Within DFT (r2SCAN), orthorhombic FeNi2Te [No. 63] is found to have a magnetic moment per atom of 1.03 Bohr magnetons per atom.
tetragonal PdCd2 [No. 140] (in the PdIn2 lattice) was studied in rSCAN, where its DOS within ~0.4 eV of EF equals 0.300 states/eV per atom.